First-principles data

r²SCAN+U+rVV10 predicts that MoF5 [C2/m] has a mean on site force constant (Mo) of 765 N/m and a mean on site force constant (F) of 176 N/m.
r2SCAN predicts that orthorhombic HfMgN$_{2}$ [Pnma, No. 62] has a mean on site force constant (Mg) of 154 N/m, a mean on site force constant (Hf) of 398 N/m and a mean on site force constant (N) of 242 N/m.
r²SCAN+U predicts that triclinic Ni$_{9}$ZnO$_{10}$ [P$\bar{1}$, No. 2] has a mean on site force constant (Zn) of 147 N/m, a mean on site force constant (Ni) of 203 N/m and a mean on site force constant (O) of 169 N/m.
r²SCAN+U gives tetragonal CrCoCuO$_{4}$ [P4$_{1}$22, No. 91] a mean on site force constant (Cu) of 129 N/m, a mean on site force constant (Co) of 472 N/m, a mean on site force constant (Cr) of 371 N/m and a mean on site force constant (O) of 252 N/m.
r²SCAN+rVV10 gives CoFeS2 [Aem2] a mean on site force constant (Co) of 138 N/m, a mean on site force constant (Fe) of 172 N/m and a mean on site force constant (S) of 148 N/m.
r2SCAN gives tetragonal copper(I) oxide [I4$_{1}$/amd, No. 141] a mean on site force constant (Cu) of 137 N/m and a mean on site force constant (O) of 218 N/m.
r²SCAN+rVV10 gives orthorhombic SnBa$_{3}$TeS$_{4}$ [Cmcm, No. 63] a mean on site force constant (Ba) of 53 N/m, a mean on site force constant (Sn) of 282 N/m, a mean on site force constant (Te) of 55 N/m and a mean on site force constant (S) of 104 N/m.
r2SCAN gives trigonal InScCu$_{2}$O$_{4}$ [P$\bar{3}$m1, No. 164] a mean on site force constant (Cu) of 173 N/m, a mean on site force constant (Sc) of 218 N/m, a mean on site force constant (In) of 280 N/m and a mean on site force constant (O) of 217 N/m.
r²SCAN+rVV10 predicts that orthorhombic MgCaSrP$_{2}$ [Cmc2$_{1}$, No. 36] has a mean on site force constant (Sr) of 69 N/m, a mean on site force constant (Ca) of 91 N/m, a mean on site force constant (Mg) of 104 N/m and a mean on site force constant (P) of 105 N/m.
r²SCAN+U gives triclinic MnMgSiO$_{5}$ [P$\bar{1}$, No. 2] a mean on site force constant (Mg) of 137 N/m, a mean on site force constant (Mn) of 491 N/m, a mean on site force constant (Si) of 673 N/m and a mean on site force constant (O) of 300 N/m.
r2SCAN gives GdMoO4F [P21/c] a mean on site force constant (Gd) of 209 N/m, a mean on site force constant (Mo) of 943 N/m, a mean on site force constant (O) of 258 N/m and a mean on site force constant (F) of 96 N/m.
r2SCAN gives SbBO4 [I41/amd] a mean on site force constant (Sb) of 488 N/m, a mean on site force constant (B) of 428 N/m and a mean on site force constant (O) of 340 N/m.
r2SCAN gives monoclinic Mn$_{2}$Ca$_{2}$O$_{2}$SeS [Cm, No. 8] a mean on site force constant (Ca) of 101 N/m, a mean on site force constant (Mn) of 144 N/m, a mean on site force constant (O) of 160 N/m, a mean on site force constant (Se) of 106 N/m and a mean on site force constant (S) of 96 N/m.
r2SCAN predicts that tetragonal beryllium sulfide [P4$_{2}$/mnm, No. 136] has a mean on site force constant (Be) of 142 N/m and a mean on site force constant (S) of 189 N/m.
r2SCAN gives orthorhombic rubidium selenate [Pnma, No. 62] a mean on site force constant (Rb) of 36 N/m, a mean on site force constant (Se) of 959 N/m and a mean on site force constant (O) of 245 N/m.
r²SCAN+rVV10 gives C4H4Li2O6 [Cc] a mean on site force constant (Li) of 76 N/m, a mean on site force constant (H) of 228 N/m, a mean on site force constant (C) of 832 N/m and a mean on site force constant (O) of 448 N/m.
r2SCAN predicts that LiNbO3-type lithium osmate has a mean on site force constant (Li) of 62 N/m, a mean on site force constant (Os) of 563 N/m and a mean on site force constant (O) of 229 N/m.
r2SCAN predicts that tetragonal SnCd$_{2}$GeP$_{4}$ [I$\bar{4}$, No. 82] has a mean on site force constant (Cd) of 93 N/m, a mean on site force constant (Sn) of 185 N/m, a mean on site force constant (Ge) of 200 N/m and a mean on site force constant (P) of 166 N/m.
r²SCAN+rVV10 predicts that orthorhombic C$_{6}$H$_{8}$CdN$_{10}$O$_{2}$ [Fdd2, No. 43] has a mean on site force constant (Cd) of 136 N/m, a mean on site force constant (C) of 857 N/m, a mean on site force constant (O) of 448 N/m, a mean on site force constant (N) of 641 N/m and a mean on site force constant (H) of 226 N/m.
r2SCAN predicts that monoclinic ZnCuF$_{4}$ [C2/c, No. 15] has a mean on site force constant (Cu) of 243 N/m, a mean on site force constant (Zn) of 171 N/m and a mean on site force constant (F) of 124 N/m.
r2SCAN gives LiSrBO3 [P21/c] a mean on site force constant (Li) of 75 N/m, a mean on site force constant (Sr) of 127 N/m, a mean on site force constant (B) of 624 N/m and a mean on site force constant (O) of 295 N/m.
r²SCAN+rVV10 gives monoclinic CuBiO$_{2}$ [P2$_{1}$/m, No. 11] a mean on site force constant (Bi) of 192 N/m, a mean on site force constant (Cu) of 190 N/m and a mean on site force constant (O) of 173 N/m.
r2SCAN predicts that tetragonal Cu$_{2}$SrF$_{8}$ [I$\bar{4}$, No. 82] has a mean on site force constant (Sr) of 89 N/m, a mean on site force constant (Cu) of 539 N/m and a mean on site force constant (F) of 153 N/m.
r2SCAN predicts that rhombohedral LaSr$_{2}$SbO$_{6}$ [R$\bar{3}$, No. 148] has a mean on site force constant (Sr) of 99 N/m, a mean on site force constant (La) of 230 N/m, a mean on site force constant (Sb) of 571 N/m and a mean on site force constant (O) of 166 N/m.